Calculated properties

r2SCAN+rVV10 and r2SCAN predicts that tetragonal CaSr4S5 (space group I4/mmm) has a frequency of the strongest IR mode of 205 cm⁻¹, an integrated molar absorption coefficient of the strongest IR band of 1419 km/mol, a ΣI_IR of 3670 km/mol and a wavenumber of the highest-lying longitudinal polar phonon of 322 cm⁻¹.
r2SCAN+rVV10 predicts that CaLa2BiN (space group P4/mmm) has a d_NN(Ca–N) of 2.47 angstrom, a d_NN(La–N) of 2.54 angstrom and a d_NN(La–Bi) of 3.54 angstrom.